* monoclinic Li2Mn(SO4)2: r2SCAN+U √⟨u_a²⟩ of Li at 298 K 0.133 Å, u_rms(Li) along b at 298 K 0.115 Å, rms displacement of Li along c at 298 K 0.124 Å, √⟨u_a²⟩ of Mn at 298 K 0.098 Å, u_rms(Mn) along b at 298 K 0.087 Å, rms displacement of Mn along c at 298 K 0.099 Å
* Zn2(PO4)(OH) in P-1: r2SCAN maximum phonon frequency 3637 cm⁻¹, centroid of the phonon DOS 579 cm⁻¹, Θ_D from the first moment of the phonon DOS 1110 K, largest phonon band gap 2484 cm⁻¹, vibrational zero-point energy 107.6 meV/atom, specific heat at constant volume at 298 K 0.599 J/(g K)
* TlRbLi2Te2 in P4mm: PBEsol ΔH_f -0.84 eV per atom
* Hg2Pb3S3Se2 in Imm2: HSE06 calculated band gap 0.00 eV